With DFT (r2SCAN), we obtain for AlCuTi (F-43m) an E_form of -0.23 eV per atom. With DFT (r2SCAN), we obtain for Ga3N2P (Imm2) an E_form of -0.45 eV per atom. With DFT (r2SCAN), we obtain for B4ReY (Pbam) an E_form of -0.64 eV per atom. Calculations on Cd2InPd2 (P4/mbm) with DFT (r2SCAN) yield an E_form of -0.40 eV per atom. With DFT-PBE, we obtain for L12 AuCu3 (Pm-3m) an E_form of -0.04 eV per atom. In the lab, it shows a formation enthalpy of -26.8 kJ/mol (L12). Calculations on C8H7ONS (Pc) with r2SCAN+D4 yield an E_form of -0.09 eV per atom. With DFT (r2SCAN), we obtain for Ac2IrHg (Fm-3m) an E_form of -0.49 eV per atom. With r2SCAN+U, we obtain for Mn7O8 (I-4) an E_form of -1.83 eV per atom. Calculations on PtInSn (F-43m) with DFT (r2SCAN) yield an E_form of -0.56 eV per atom. Calculations on C2Cl5N (P21/m) with DFT (r2SCAN) yield an E_form of -0.01 eV per atom. Calculations on B2CrO6Sr2 (C2/m) with r2SCAN+rVV10 yield an E_form of -2.81 eV per atom. Calculations on Ag2Cs5F8 (Immm) with DFT-PBE yield an E_form of -2.10 eV per atom.